{"compound": "Al5Co4Pt", "space_group": "P4/mmm, tetragonal", "method": "r2SCAN", "number of electrons in occupied 3d states per Co atom": 8.1, "normalized first moment of the occupied Co 3d projected density of states about E_F [eV]": -2.05, "number of electrons in occupied 5d states per Pt atom": 9.0, "normalized first moment of the occupied Pt 5d projected density of states about E_F [eV]": -4.79, "number of electrons in occupied 3p states per Al atom": 2.3, "normalized first moment of the occupied Al 3p projected density of states about E_F [eV]": -4.60}
{"compound": "Cs2F7Mo", "space_group": "C2/c, monoclinic", "method": "r2SCAN+U", "spacing between the uppermost valence band and the next one of like spin [eV]": 0.00, "energy offset to the valence-band maximum of the other spin channel [eV]": 1.63}
{"compound": "Sb2S3 (antimony trisulfide)", "space_group": "C2/m, monoclinic", "system": "F incorporated on the S sublattice, site 4i at 0.43 0 0.66", "method": "r2SCAN+rVV10 with HSE06 band edges", "(+/-) thermodynamic transition level above the valence band edge [eV]": 1.40, "(+/-) thermodynamic transition level below the conduction band edge [eV]": 0.21}
{"compound": "Ba2Rh5Si4", "space_group": "Fmmm, orthorhombic", "method": "r2SCAN", "L* (CIELAB colour)": 74, "CIELAB a*": -1, "color parameter b*": 11, "CIELAB chroma": 11}
{"compound": "AlCu2Nb", "space_group": "P63/mmc, hexagonal", "method": "LDA (VWN)", "density of electronic states g(E) within roughly 0.2 eV on either side of the Fermi level [states/eV per atom]": 0.327}
{"compound": "AlCu2GaS2Se2", "space_group": "C2, monoclinic", "system": "missing Ga atom, in the growth that favours it most", "method": "r2SCAN with HSE06 band edges", "remark": "further charges may be stable", "defect formation energy E^f for a mid-gap Fermi level [eV]": 1.76}
{"compound": "BaCaZn2", "space_group": "Amm2, orthorhombic", "method": "r2SCAN", "magnetization [T]": 0.035, "degree of spin polarisation at the Fermi energy [%]": 13}
{"compound": "Br8Cd2Cs3In", "space_group": "P-3m1, trigonal", "method": "r2SCAN+rVV10 shifted to the HSE06 gap", "RI (long-wavelength limit)": 1.87, "ε_inf": 3.49, "refractive index at 589 nm": 1.97, "zero-frequency electronic birefringence Δn(0)": 0.085, "double refraction for 589 nm light": 0.090, "ν_d": 9.8}
{"compound": "Ir4Rh4Zn4Al3Ga", "space_group": "P-42m", "method": "PET-OMAD-S (machine-learned potential)", "heat of formation [eV atom⁻¹]": -0.64}
{"compound": "Mn4O5Zn (11-20) surface", "space_group": "P63mc, hexagonal", "method": "r2SCAN+U", "γ_surf [J/m2]": 1.10}
{"compound": "orthorhombic ZnSiN2", "space_group": "Pna21", "method": "AMSET (on HSE06's bands)", "electron drift mobility in the photodiode [cm²/(V s)]": 336.7, "mobility μ_p of holes in the photodiode material [cm²/(V s)]": 46.1}
{"compound": "FeMg3O4", "space_group": "C2/m, monoclinic", "system": "double counting: following, bands: pbesol, kelvin: 600", "method": "PBEsol+DMFT at 600 K with no U on the anions", "smaller of the magnetic-ion shares of the valence and conduction band edge states in DMFT, taken as 0 when no gap exists or a wide band sets it [%]": 0.00}
{"compound": "Cd7MgTe8", "space_group": "F-43m, cubic", "system": "missing Mg atom", "method": "r2SCAN+rVV10 with HSE06 band edges", "remark": "further charges may be stable", "unpaired electron count at charge 0": 0.00, "unpaired electron count at charge -1": 1, "unpaired electron count at charge -2": 0.00}
{"compound": "P21/c MoO2(10-1) on Fm-3m ZrO2(110), fit 3", "method": "r2SCAN+rVV10", "shortest nearest-neighbour distance across the interface [angstrom]": 1.83, "interface dipole barrier [eV]": 2.65}
{"compound": "Al3Co3NbTa", "space_group": "P4mm, tetragonal", "method": "LDA", "calculated band gap E_g [eV]": 0.00}
{"compound": "Ag2CuZr", "space_group": "Pmm2, orthorhombic", "method": "r2SCAN", "density of states at the Fermi level [per eV per atom]": 0.46}
{"compound": "InS6Sr5", "space_group": "C2/m, monoclinic", "method": "r2SCAN+rVV10", "electron effective mass [m_0]": 7.50}
{"compound": "NiSc2Si2", "space_group": "C2/m, monoclinic", "method": "HSE06", "calculated band gap E_g [eV]": 0.00}
{"compound": "Al4NiSi", "space_group": "P4/mmm, tetragonal", "system": "on the lattice of PtAl4Si", "method": "HSE06", "wavenumber of the lowest-lying optical phonon at the Brillouin zone centre (negative if imaginary) [cm-1]": 141.9}
{"compound": "InY5", "space_group": "Cmmm, orthorhombic", "method": "r2SCAN", "N_4d(E_F) of Y in states/(eV·Y atom)": 1.06, "N_5s(E_F) of In in states/(eV·In atom)": 0.012, "N_5p(E_F) of In in states/(eV·In atom)": 0.24}
{"compound": "LiMo2O4", "space_group": "Imma, orthorhombic", "method": "r2SCAN+U", "remark": "not an altermagnet, but too close in energy to one to be ranked", "maximum spin polarization of the current over all directions [%]": 0.00, "largest altermagnetic splitting between spin-up and spin-down bands [eV]": 0.00, "avg. altermagnetic splitting ΔE_avg [eV]": 0.000}
{"compound": "ScPd2Ga contact to 3C-SiC(100)", "method": "r2SCAN with HSE06 band edges", "remark": "this method failed its lab check", "n-type Schottky barrier [eV]": 0.70, "p-type Schottky barrier [eV]": 1.52}
{"compound": "tetragonal TlInSe2", "space_group": "I4/mcm", "method": "r2SCAN+rVV10", "ab-plane effective electron mass [m_0]": 0.45, "electron effective mass along the c axis [m_0]": 0.41}
{"compound": "AgI4In", "space_group": "I-4, tetragonal", "method": "r2SCAN+rVV10", "in-plane (ab) hole effective mass [m_0]": 1.3, "m*_h,∥c [m_0]": 1.4}